First-principles data

* weberite Na2NiInF7: r²SCAN+U specific isochoric heat capacity cv at T = 298 K 0.673 J/g·K
* CdGa4As4Se (R3m): DFT-r2SCAN specific isochoric heat capacity cv at T = 298 K 0.304 J/g·K